[DFT-HSE06] orthorhombic lithium metastannate (Cmmm, orthorhombic), under uniaxial strain of +1.2% in the [100] direction: lowest optical phonon frequency at Γ (imaginary shown as negative) = 254.2 cm^-1
[MACE-MPA-0 (machine-learned potential)] rhombohedral CsInO₂ (R3̄m, rhombohedral): lowest optical phonon frequency at Γ (imaginary shown as negative) = 56.53 cm^-1
[DFT-HSE06] monoclinic La₂YFe₃Si₆ (C2/m, monoclinic), under +3.38% shear between [100] and [010]: lowest optical phonon frequency at Γ (imaginary shown as negative) = 99.59 cm^-1
[DFT-HSE06] orthorhombic Nb₄Mo₃Pt (Pmmm, orthorhombic): lowest optical phonon frequency at Γ (imaginary shown as negative) = 98.51 cm^-1
[DFT-PBEsol] KTl2InBr4 (P2/m): lowest optical phonon frequency at Γ (imaginary shown as negative) = 19.95 cm^-1, ⟨ε∞⟩ = 4.871, polarization-averaged long-wavelength refractive index = 2.207
[EAM (force field)] monoclinic FePd₃Au (C2/c, monoclinic): lowest optical phonon frequency at Γ (imaginary shown as negative) = 55.47 cm^-1
[HSE12s] monoclinic KRbI₂O₆ (Pm, monoclinic): lowest optical phonon frequency at Γ (imaginary shown as negative) = -48.80 cm^-1
[DFT-PBEsol] BeZnCd4S6 (Cm): lowest optical phonon frequency at Γ (imaginary shown as negative) = 50.21 cm^-1, ⟨ε∞⟩ = 6.101, polarization-averaged long-wavelength refractive index = 2.470